| formula | symmetry | theory | resistivity at 300 K (a) [μΩ cm] | resistivity at 300 K (b) [μΩ cm] | resistivity at 300 K (c) [μΩ cm] |
|---|---|---|---|---|---|
| YCoC₂ | Amm2 | r2SCAN | 49 | 75 | 57 |
| BaGe₆ | Cmcm | r2SCAN | 16 | 220 | 250 |